Computed values

Rb3La2InO6 [C2/m] was studied in DFT (r2SCAN), where its electron mass 2° off the a-axis equals 0.44 m0, its conduction-band effective mass along b equals 0.46 m0 and its me* at 2° from the ab-plane normal equals 0.49 m0.
Within r2SCAN+rVV10, Au2Cl2Se [P-1] is found to have a me* at 20° from [1−11] of 0.31 m0, a me* at 2° from [1−1−1] of 0.93 m0 and a me* at 31° from [110] of 1.8 m0.
Within DFT (r2SCAN), Li2O3Tc [C2/c] is found to have an electron effective mass me* along the a direction of 6.5 m0 and an effective electron mass along c* of 26 m0.
Within r2SCAN+rVV10, Al2As4Ba3 [C2/c] is found to have a conduction-band effective mass along b of 0.71 m0, an electron effective mass along a direction 3° from [001] of 0.78 m0 and an electron effective mass at 3° from the normal to the bc plane of 1.8 m0.
Within r2SCAN+rVV10, Cl5La2 [P21/m] is found to have a conduction-band effective mass along b of 2.3 m0.
Within r2SCAN+rVV10, CaSe4Br6 [P-1] is found to have an electron effective mass at 20° from the normal to the ac plane of 0.63 m0, an electron mass 18° off the a-axis of 1.6 m0 and an effective electron mass along c* of 12 m0.
Within DFT (r2SCAN), CrN2 [P-6m2] is found to have an in-plane (ab) electron effective mass of 1.0 m0 and an electron effective mass along [001] of 1.8 m0.
NaCd2MoF8 [Cmmm] was studied in r2SCAN+U, where its electron effective mass along [001] equals 0.54 m0, its electron effective mass me* along the a direction equals 0.56 m0 and its conduction-band effective mass along b equals 0.61 m0.